cobalt silicide (Co$_3$Si) (space group Fm$\bar{3}$m) / MACE-MPA-0 (machine-learned potential) / unit cell volume (Z = 4): 173.4 Å³
InB$_3$SbAs$_3$ (space group P1) / PBEsol / unit cell volume: 284.8 Å³ / number of atoms in the cell: 16
hafnium silicide (Hf$_2$Si) (space group I4/mcm) / PBEsol / unit cell volume: 218.0 Å³ / number of formula units Z: 4
ScMgIr2 (space group Fm-3m) / r²SCAN / unit cell volume (16 atoms): 250.6 Å³ / volume per atom: 15.66 Å³
TiTa2SiC4 (space group P3m1) / HSE06 / unit cell volume (Z = 1): 102.0 Å³ / volume per atom: 12.75 Å³
VSiF7 (space group P21/m) / r2SCAN+U+rVV10 / unit cell volume: 216.7 Å³ / number of atoms in the cell: 18
La4Cu2LiZnSi4 (space group Imm2) / SevenNet-l3i5 (machine-learned potential) / unit cell volume: 528.7 Å³ / number of formula units Z: 2
Eu3Au3Sb4 (space group I-43d) / PBE+U / unit cell volume: 1101 Å³ / number of atoms in the cell: 40 / volume per atom: 27.53 Å³
KLiB$_2$O$_3$F$_2$ (space group R32) / r²SCAN / unit cell volume (hexagonal axes, 27 atoms): 295.6 Å³
gallium tantalum selenide (GaTaSe$_4$) (space group P2/c) / HSE06 / unit cell volume (12 atoms): 307.0 Å³
lutetium copper sulfide (Lu$_2$Cu$_2$S$_5$) (space group P4$_2$/m) / HSE06 / unit cell volume: 352.7 Å³ / number of atoms in the cell: 18
vanadium selenide (V$_3$Se$_4$) (space group C2/m) / PET-OMat-S (machine-learned potential) (remark: not the ground state) / unit cell volume: 252.4 Å³ / number of atoms in the cell: 14
silver vanadium oxide (AgVO$_3$) (space group R$\bar{3}$) / PET-OMat-S (machine-learned potential) / unit cell volume (hexagonal axes): 373.6 Å³ / number of atoms in the cell: 30
molybdenum tantalum vanadium carbide (Mo$_2$TaV$_3$C$_4$) (space group P$\bar{3}$m1) / r²SCAN / unit cell volume: 114.6 Å³ / number of atoms in the cell: 10
Cd$_3$ZnSe$_2$Te$_2$ (space group R3m) / LDA / unit cell volume (hexagonal axes): 694.3 Å³ / number of atoms in the cell: 24
titanium tin sulfide (TiSnS$_4$) (space group Imma) / PBE / unit cell volume: 539.0 Å³ / number of atoms in the cell: 24
intermetallic CdLaAuGa (space group F$\bar{4}$3m) / PET-OMat-S (machine-learned potential) / unit cell volume (Z = 4): 371.0 Å³ / volume per atom: 23.19 Å³
Cu5Zn4In (space group P4/mmm) / r²SCAN / unit cell volume (10 atoms): 132.7 Å³
CaF2 (space group Fm-3m) / r²SCAN / unit cell volume: 162.0 Å³ / number of atoms in the cell: 12
LiCmOSe (space group P4/nmm) / r²SCAN / unit cell volume: 142.2 Å³ / number of atoms in the cell: 8 / volume per atom: 17.77 Å³
FeIrN4 (space group P21212) / HSE06 / unit cell volume: 98.51 Å³ / number of atoms in the cell: 12
Ba$_4$SiP (space group P4/mmm) / LDA / unit cell volume: 219.4 Å³ / number of atoms in the cell: 6 / volume per atom: 36.56 Å³
intermetallic Ba$_3$PtIn (space group C2/m) / r²SCAN / unit cell volume: 863.0 Å³ / number of formula units Z: 4 / volume per atom: 43.15 Å³
intermetallic CaCr$_2$Al$_{20}$ (space group Fd$\bar{3}$m) / r²SCAN / unit cell volume (Z = 8): 2973 Å³
Ga$_2$AlBP$_4$ (space group P$\bar{4}$2m) / r²SCAN / unit cell volume: 143.6 Å³ / number of atoms in the cell: 8
lanthanum rhodium iridium silicide (La$_2$RhIr$_3$Si$_4$) (space group Ibam) / r²SCAN / unit cell volume: 706.0 Å³ / number of formula units Z: 4 / volume per atom: 17.65 Å³
LiCuMnS2 (space group Pccm) / r²SCAN / unit cell volume: 176.9 Å³ / number of formula units Z: 2 / volume per atom: 17.69 Å³
cadmium mercury sulfide (CdHgS$_2$) (space group Pmc2$_1$) / SOGGA11 / unit cell volume: 227.1 Å³ / number of formula units Z: 2
IBrCl$_2$ (space group C2/m) / r2SCAN+D4 / unit cell volume (Z = 2): 258.6 Å³
Sn$_2$PN$_3$ (space group P2$_1$) / LDA / unit cell volume: 158.1 Å³ / number of atoms in the cell: 12
potassium cadmium aluminum sulfide (KCd$_2$AlS$_4$) (space group I$\bar{4}$2m) / AM05 / unit cell volume (Z = 2): 398.1 Å³ / volume per atom: 24.88 Å³
TaRhGe (space group Pnma) / PBEsol / unit cell volume (Z = 4): 181.5 Å³